We ran HSE06+SOC on CuAsO3 (R-3, #148) and found that its undoped Seebeck coefficient at 600 K is -563 μV K⁻¹ and its undoped Seebeck coefficient at 900 K is -366 μV K⁻¹. We ran r²SCAN on Mn2CoInN (P4/mmm, #123) and found that its principal component of the electric field gradient at the nitrogen site is 1.42 ×10²¹ V/m², its electric field gradient asymmetry η at the nitrogen nucleus is 0.30, its absolute value of the nuclear quadrupole coupling constant of nitrogen is 0.703 MHz and its max. NQR freq. (N) is 0.579 MHz.